Computed values

Compound & Symmetry & Case & Functional & Remark & Result & observed \\
\hline
FeAuSb4 & P2/m & (110) surface, 6.3 Å film & PBEsol+DMFT & - & linear specific heat coefficient γ 9.318 mJ/(mol K²) & - \\
NiPd2Sc3 & P-3m1 & - & r2SCAN meta-GGA & - & energy above the convex hull 14 meV/atom; cohesive energy per atom 4.90 eV/atom; D(EF) 0.62 per eV per atom; unenhanced Sommerfeld coefficient γ 8.76 mJ/(mol K²); ρ 6.55 g/cm3 & - \\
La2CoSi & Amm2 & - & r2SCAN meta-GGA & - & energy above the convex hull 107 meV/atom; cohesive energy per atom 4.70 eV/atom; D(EF) 0.80 per eV per atom; unenhanced Sommerfeld coefficient γ 7.52 mJ/(mol K²); ρ 6.11 g/cm3 & - \\
GeRu4Zn2Zr & P4/mmm & - & PBEsol+DMFT & - & linear specific heat coefficient γ 23.408 mJ/(mol K²) & - \\
amorphous C60H23Si9O8 at 2.259 g/cm³ & - & - & r²SCAN+rVV10 & a learned potential made the glass & phonon contribution to the entropy at 300 K 0.814 k_B per atom; vibrational zero-point energy 185 meV/atom & - \\
IrRuSc2 & P4/mmm & - & r2SCAN meta-GGA & - & entropy at 298.15 K 123.20 J/(mol K) & - \\
Gd2Hf2O5S2 & I4/mmm & - & r2SCAN meta-GGA & - & phonon entropy at 50 K 22 J/(mol K); phonon entropy at 100 K 79 J/(mol K); phonon entropy at 200 K 189 J/(mol K); phonon entropy at 298 K 274 J/(mol K); phonon entropy at 600 K 446 J/(mol K); phonon entropy at 1000 K 581 J/(mol K) & - \\
B2CeNiRu2 & Cmmm & - & r2SCAN meta-GGA & - & energy above the convex hull 0.0 meV/atom; cohesive energy per atom 6.18 eV/atom; D(EF) 0.57 per eV per atom; unenhanced Sommerfeld coefficient γ 8.10 mJ/(mol K²); ρ 9.38 g/cm3 & - \\
Ag6Mg5Zn & Immm & - & r2SCAN meta-GGA & - & energy above the convex hull 5 meV/atom; cohesive energy per atom 2.45 eV/atom; D(EF) 0.24 per eV per atom; unenhanced Sommerfeld coefficient γ 6.8 mJ/(mol K²); ρ 6.57 g/cm3 & - \\
AuCa5Ga4 & P4/mmm & - & r2SCAN meta-GGA & - & energy above the convex hull 54 meV/atom; cohesive energy per atom 3.06 eV/atom; D(EF) 0.47 per eV per atom; unenhanced Sommerfeld coefficient γ 11.0 mJ/(mol K²); ρ 4.66 g/cm3; energy of formation including the spin-orbit interaction -0.546 eV/atom & - \\
N6NbTa4V & P-6 & - & PBEsol+DMFT & - & linear specific heat coefficient γ 4.40 mJ/(mol K²) & - \\
CaGa6Ni & P4/mmm & - & PBEsol+DMFT & - & linear specific heat coefficient γ 5.024 mJ/(mol K²) & - \\
BaO & P63/mmc & started as wurtzite & DFT (PBEsol) & - & entropy at 298.15 K 69.40 J/(mol K) & BaO (Fm-3m): standard entropy 70.42 J/(mol K) (298 K) \\
PtVMoTe6 & Cm & - & PBEsol+DMFT & - & linear specific heat coefficient γ 9.279 mJ/(mol K²) & - \\
As2LaPd & Cmcm & - & r2SCAN meta-GGA & - & energy above the convex hull 65 meV/atom; cohesive energy per atom 4.50 eV/atom; D(EF) 0.40 per eV per atom; unenhanced Sommerfeld coefficient γ 3.80 mJ/(mol K²); ρ 7.56 g/cm3 & - \\
CTaZr & P3m1 & - & r2SCAN meta-GGA & - & energy above the convex hull 93 meV/atom; cohesive energy per atom 7.72 eV/atom; D(EF) 0.55 per eV per atom; unenhanced Sommerfeld coefficient γ 3.87 mJ/(mol K²); ρ 10.27 g/cm3; energy of formation including the spin-orbit interaction -0.636 eV/atom & - \\
Ni3Ti2Zn & P-3m1 & - & r2SCAN meta-GGA & - & energy above the convex hull 28 meV/atom; cohesive energy per atom 4.52 eV/atom; D(EF) 0.76 per eV per atom; unenhanced Sommerfeld coefficient γ 10.74 mJ/(mol K²); ρ 7.35 g/cm3 & - \\
Cu2Ge2La3Rh2Si2 & Immm & - & r2SCAN meta-GGA & - & energy above the convex hull 15 meV/atom; cohesive energy per atom 5.23 eV/atom; D(EF) 0.54 per eV per atom; unenhanced Sommerfeld coefficient γ 14.0 mJ/(mol K²); ρ 7.26 g/cm3 & - \\
CMo3N3Zr & P3m1 & constrained to the TiMo3CN3 lattice & PBEsol+DMFT & - & linear specific heat coefficient γ 7.216 mJ/(mol K²) & - \\
CuRuScZr & Imm2 & - & PBEsol+DMFT & - & linear specific heat coefficient γ 6.232 mJ/(mol K²) & - \\
MnPtSb6 & C2/m & - & r²SCAN+rVV10 & - & energy above the convex hull 57 meV/atom; cohesive energy per atom 3.50 eV/atom; D(EF) 0.39 per eV per atom; unenhanced Sommerfeld coefficient γ 7.28 mJ/(mol K²); ρ 7.81 g/cm3; energy of formation including the spin-orbit interaction -0.193 eV/atom & - \\
Ba3Pt2Sn7 & Cmmm & - & r2SCAN meta-GGA & - & energy above the convex hull 87 meV/atom; cohesive energy per atom 4.02 eV/atom; D(EF) 0.53 per eV per atom; unenhanced Sommerfeld coefficient γ 15.1 mJ/(mol K²); ρ 7.86 g/cm3; energy of formation including the spin-orbit interaction -0.657 eV/atom & - \\
LuMn4P2 & P42/mnm & - & r2SCAN meta-GGA & - & energy above the convex hull 39 meV/atom; cohesive energy per atom 4.15 eV/atom; D(EF) 0.55 per eV per atom; unenhanced Sommerfeld coefficient γ 9.03 mJ/(mol K²); ρ 7.74 g/cm3 & - \\
Er3Ag3Ga8 & Immm & - & r2SCAN meta-GGA & - & phonon entropy at 50 K 78 J/(mol K); phonon entropy at 100 K 221 J/(mol K); phonon entropy at 200 K 427 J/(mol K); phonon entropy at 298 K 559 J/(mol K); phonon entropy at 600 K 798 J/(mol K); phonon entropy at 1000 K 976 J/(mol K) & - \\